With r2SCAN+U, we obtain for NiTa2Te2O10 (space group P-1, #2) a bulk modulus of 76 GPa. With r2SCAN, we obtain for Nb6Mo (space group C2/m, #12) a bulk modulus of 185 GPa. With r2SCAN, we obtain for Sr2ScTaS6 (space group P21/c, #14) a bulk modulus of 76 GPa. Calculations on Eu2BN2Br (space group R-3m, #166) with r2SCAN yield a bulk modulus of 52 GPa.